Computed values

Compound & expt. & Functional & Remark & Result \\
\hline
SrHfO3/LaScO3 on BaZr0.5Ti0.5O3(001) & - & a dielectric-dependent hybrid with spin–orbit coupling & - & valence band offset ΔE$_{v}$ (positive if lower in LaScO$_{3}$) -0.526 eV; theoretical E$_{g}$(SrHfO$_{3}$) 6.438 eV; theoretical E$_{g}$(LaScO$_{3}$) 6.109 eV \\
Mg$_{0.375}$Zn$_{0.625}$S–AlP heterointerface on AlP(110) & - & HSE06 with spin–orbit coupling & - & valence band offset ΔE$_{v}$ (positive if lower in AlP) -1.083 eV; theoretical E$_{g}$(Mg0.375Zn0.625S) 3.700 eV; theoretical E$_{g}$(AlP) 2.250 eV \\
In0.5Al0.5P/GaAs on AlP0.625Sb0.375(001) & the interface of GaAs with In0.5Al0.5P: valence band offset 0.62 eV (GaAs's edge is the higher) & HSE06 with spin–orbit coupling & - & valence band offset ΔE$_{v}$ (positive if lower in GaAs) -0.771 eV; theoretical E$_{g}$(In$_{0.5}$Al$_{0.5}$P) 2.098 eV; theoretical E$_{g}$(GaAs) 1.117 eV \\
AlAs–Cd$_{0.25}$Mg$_{0.75}$S$_{0.9375}$Te$_{0.0625}$ heterointerface on GaAs(110) & - & HSE06 with spin–orbit coupling & - & valence band offset ΔE$_{v}$ (positive if lower in Cd$_{0.25}$Mg$_{0.75}$S$_{0.9375}$Te$_{0.0625}$) 1.278 eV; theoretical E$_{g}$(AlAs) 1.969 eV; theoretical E$_{g}$(Cd$_{0.25}$Mg$_{0.75}$S$_{0.9375}$Te$_{0.0625}$) 3.084 eV \\
Pb$_{0.5}$Ca$_{0.5}$HfO$_{3}$–PbTi$_{0.75}$Hf$_{0.25}$O$_{3}$ heterointerface on KNbO$_{3}$(001) & - & a dielectric-dependent hybrid with spin–orbit coupling & - & valence band offset ΔE$_{v}$ (positive if lower in PbTi0.75Hf0.25O3) 0.059 eV; theoretical E$_{g}$(Pb0.5Ca0.5HfO3) 4.343 eV; theoretical E$_{g}$(PbTi0.75Hf0.25O3) 2.497 eV \\
In0.75Al0.25As0.3125P0.125Sb0.5625/Hg0.3125Mg0.6875S0.125Te0.875 on MgSe0.1875Te0.8125(110) & - & HSE06 with spin–orbit coupling & - & valence band offset ΔE$_{v}$ (positive if lower in Hg$_{0.3125}$Mg$_{0.6875}$S$_{0.125}$Te$_{0.875}$) 0.820 eV; theoretical E$_{g}$(In$_{0.75}$Al$_{0.25}$As$_{0.3125}$P$_{0.125}$Sb$_{0.5625}$) 0.211 eV; theoretical E$_{g}$(Hg$_{0.3125}$Mg$_{0.6875}$S$_{0.125}$Te$_{0.875}$) 1.55 eV \\
β-Ga$_{0.75}$Al$_{1.25}$O$_{3}$–β-Ga$_{2}$O$_{3}$ heterointerface on β-Al$_{0.75}$Ga$_{1.25}$O$_{3}$(001) & - & a dielectric-dependent hybrid with spin–orbit coupling & this method failed a lab check: barrier for holes & valence band offset ΔE$_{v}$ (positive if lower in β-Ga$_{2}$O$_{3}$) -0.194 eV \\
Ba0.5Ca0.5TiO3/CaHf0.5Ti0.5O3 on LaGaO3(001) & - & a dielectric-dependent hybrid with spin–orbit coupling & - & valence band offset ΔE$_{v}$ (positive if lower in CaHf$_{0.5}$Ti$_{0.5}$O$_{3}$) 0.452 eV; theoretical E$_{g}$(Ba$_{0.5}$Ca$_{0.5}$TiO$_{3}$) 3.40 eV; theoretical E$_{g}$(CaHf$_{0.5}$Ti$_{0.5}$O$_{3}$) 4.92 eV \\